DFT results

Compound; Symmetry; Method; Result
YZrAsS5; P-1; r²SCAN+rVV10; "conventional cell volume 385.3 Å³; number of formula units Z 2"
MgAu7Al2; I4/mmm; DFT-r2SCAN; "unit cell volume 359.2 Å³; number of atoms in the cell 20; volume per atom 17.96 Å³"
CuTeCl; Pm; r²SCAN+rVV10; "unit-cell volume 145.8 Å³; number of atoms in the cell 6"
Hg2Zn3S2Te3; R3m; Stillinger-Weber (force field); "unit-cell volume (hexagonal axes) 801.1 Å³; number of formula units Z 3"
lanthanum ruthenium phosphide LaRu2P2; I4/mmm; DFT-r2SCAN; "cell volume 177.7 Å³; number of atoms in the cell 10"
lutetium iron chromium oxide LuFe2CrO6; P1; r²SCAN+U; "cell volume 846.4 Å³; number of atoms in the cell 80"
RbPbAsO4; P21/m; r²SCAN+rVV10; "conventional cell volume 248.2 Å³; number of formula units Z 2; volume per atom 17.73 Å³"
α-NaFeO2-type potassium bismuth sulfide; -; DFT-r2SCAN; "volume of the conventional unit cell (hexagonal axes) 327.4 Å³; number of atoms in the cell 12"
SbAs3Se6; P1; r²SCAN+D4; unit cell volume (20 atoms) 545.8 Å³
Ta3Cu intermetallic; P4/mmm; DFT (LDA); "unit cell volume 63.35 Å³; number of atoms in the cell 4; volume per atom 15.84 Å³"
MnP-type tungsten phosphide; -; r²SCAN-L; "unit cell volume 118.2 Å³; number of formula units Z 4"
HfNi2 intermetallic; I4/mmm; DFT-PBEsol; "cell volume 82.17 Å³; number of atoms in the cell 6"